crystal; space group; functional; reflectivity (450 nm) [%]; reflectivity (550 nm) [%]; reflectivity (633 nm) [%]; reflectivity (650 nm) [%]
MgAu4Ga; Cmmm; DFT-r2SCAN; 68; 65; 73; 74
Zr5GeBi3; P63/mcm; DFT-r2SCAN; 45; 48; 52; 53
CaZn2Al2; I4/mmm; DFT-r2SCAN; 59; 57; 54; 53
YSc2Au4Si4; Immm; DFT-r2SCAN; 47; 52; 51; 51